First-principles data

crystal; space group; method; result
zinc blende Sn0.5Ge0.5; -; GFN1-xTB (tight binding); unit-cell volume (8 atoms) 226.3 Å³
cotunnite-type calcium difluoride; -; PET-OMAD-S (machine-learned potential); "unit-cell volume 146.3 Å³; number of atoms in the cell 12; volume per atom 12.19 Å³"
BeMg7S6Se2; P3m1; HSE06; unit-cell volume (16 atoms) 359.1 Å³
HfSe5; Cmcm; HSE06; "unit-cell volume 691.2 Å³; number of atoms in the cell 24"